First-principles data

At the DFT (r2SCAN) level, Sc$_{39}$N$_{34}$ (space group P$\bar{3}$m1) shows a ⟨q$_{Bader}$⟩(Sc) of 1.75 e and a ⟨q$_{Bader}$⟩(N) of -1.91 e. According to DFT (r2SCAN), Ca$_5$LaMg$_6$ (space group Immm) has a ⟨q$_{Bader}$⟩(Ca) of 1.21 e, a ⟨q$_{Bader}$⟩(La) of 0.55 e and a ⟨q$_{Bader}$⟩(Mg) of -1.10 e. According to r²SCAN+rVV10, TaMo$_4$S$_{10}$ (space group P1) has a ⟨q$_{Bader}$⟩(Ta) of 1.87 e, a ⟨q$_{Bader}$⟩(Mo) of 1.31 e and a ⟨q$_{Bader}$⟩(S) of -0.71 e. According to DFT (r2SCAN), In$_5$Ga$_2$Sn$_4$ (space group C2/m) has a ⟨q$_{Bader}$⟩(In) of 0.07 e, a ⟨q$_{Bader}$⟩(Ga) of -0.09 e and a ⟨q$_{Bader}$⟩(Sn) of -0.05 e. At the r²SCAN+rVV10 level, Ba2ZnP2 (space group Cmc21) shows a ⟨q$_{Bader}$⟩(Ba) of 1.32 e, a ⟨q$_{Bader}$⟩(Zn) of 0.40 e and a ⟨q$_{Bader}$⟩(P) of -1.52 e. At the r²SCAN+rVV10 level, C7H16B9N (space group Cc) shows a ⟨q$_{Bader}$⟩(C) of -0.18 e, a ⟨q$_{Bader}$⟩(H) of -0.32 e, a ⟨q$_{Bader}$⟩(B) of 0.86 e and a ⟨q$_{Bader}$⟩(N) of -1.34 e. According to DFT (r2SCAN), thallium(III) fluoride (space group Im$\bar{3}$) has a ⟨q$_{Bader}$⟩(Tl) of 2.01 e and a ⟨q$_{Bader}$⟩(F) of -0.67 e. At the DFT (r2SCAN) level, LiPuOSe (space group P4/nmm) shows a ⟨q$_{Bader}$⟩(Li) of 0.87 e, a ⟨q$_{Bader}$⟩(Pu) of 2.00 e, a ⟨q$_{Bader}$⟩(O) of -1.32 e and a ⟨q$_{Bader}$⟩(Se) of -1.55 e.